[PBEsol, at the ground state's structure] Cs₂NaYI₆ [P2₁/c, #14]: estimated depth of the Ce³⁺ 5d level below the conduction band edge = 0.99 eV
[PBEsol, at the ground state's structure] Ca₃MgHfSi₃O₁₂ [Ia3̄, #206]: estimated depth of the Ce³⁺ 5d level below the conduction band edge = 0.93 eV
[PBEsol, at the ground state's structure] NaAcN₂H₂ [Cm, #8]: estimated depth of the Ce³⁺ 5d level below the conduction band edge = -0.43 eV
[r²SCAN+U, at the ground state's structure] LaMgAlSiN₄ [I4̄, #82]: estimated depth of the Ce³⁺ 5d level below the conduction band edge = 0.41 eV
[r²SCAN+U, at the ground state's structure] La₃Al₅O₁₂ garnet: estimated depth of the Ce³⁺ 5d level below the conduction band edge = 0.23 eV
[PBEsol, at the ground state's structure] BaMg₂GaAlN₄ [I4̄, #82]: estimated depth of the Ce³⁺ 5d level below the conduction band edge = 0.90 eV
[r²SCAN+U, at the ground state's structure] GdScGe₂O₇ [C2, #5]: estimated depth of the Ce³⁺ 5d level below the conduction band edge = -0.14 eV